Computed values

crystal	symmetry	theory	E_above_hull [meV atom⁻¹]	cohesive energy [eV/atom]	mass density [g cm⁻³]
AgNb₂F₁₁	Ibam	r²SCAN	29	4.85	3.93